r2SCAN+U gives Cu2Mn3V(PO4)6 (P1) a mean Bader basin volume (Cu) of 10.8 Å³, a mean Bader basin volume (Mn) of 7.5 Å³, a mean Bader basin volume (V) of 6.8 Å³, a mean Bader basin volume (P) of 2.8 Å³ and a mean Bader basin volume (O) of 14.8 Å³.